At the r2SCAN+U level, TiICl2 (C2/m) (remark: the magnetic order is undecided) shows a max. atomic moment of 0.84 Bohr magnetons and a spontaneous magnetization of 0.10 T.
At the r2SCAN meta-GGA level, NH4FeS2 (I-42d, #122) shows a max. atomic moment of 3.38 Bohr magnetons, a spontaneous magnetization of 0.00 T and a min(E_non-FM) − EFM of -533 meV per magnetic atom.
At the r2SCAN meta-GGA level, Fe2RhAl2 (Cmmm) (remark: the magnetic order is undecided) shows a max. atomic moment of 2.81 Bohr magnetons, a spontaneous magnetization of 0.00 T, a modulus of the electron spin polarization P(EF) of 0.0 % and a min(E_non-FM) − EFM of -1 meV per magnetic atom.
According to r2SCAN+U, MnVO3 (I41/amd) has a max. atomic moment of 4.01 Bohr magnetons, a spontaneous magnetization of 0.94 T and a min(E_non-FM) − EFM of 6.6 meV per magnetic atom.
According to r2SCAN+U, MnVBr6 (R-3, #148) has a max. atomic moment of 4.52 Bohr magnetons, a spontaneous magnetization of 0.33 T and a min(E_non-FM) − EFM of 7.2 meV per magnetic atom.
At the DFT (PBE) level, Sc5Si3 (I4/mcm, #140) shows a max. atomic moment of 0.08 Bohr magnetons, a spontaneous magnetization of 0.05 T, a modulus of the electron spin polarization P(EF) of 33 % and a min(E_non-FM) − EFM of 1 meV per magnetic atom.
According to r2SCAN meta-GGA, Mn3GeN (Pm-3m, #221) has a max. atomic moment of 3.23 Bohr magnetons, a spontaneous magnetization of 0.66 T, a modulus of the electron spin polarization P(EF) of 18 % and a min(E_non-FM) − EFM of -192.4 meV per magnetic atom. Measurements on Mn3GeN (T4 tetragonal, I4/mcm) find a saturation moment per atom of 0.158 μB (approximate, extrapolated to 0 K and infinite field).
At the r2SCAN meta-GGA level, Li3MnC (P3m1, #156) shows a max. atomic moment of 2.09 Bohr magnetons, a spontaneous magnetization of 0.32 T, a modulus of the electron spin polarization P(EF) of 32 % and a min(E_non-FM) − EFM of 6.7 meV per magnetic atom.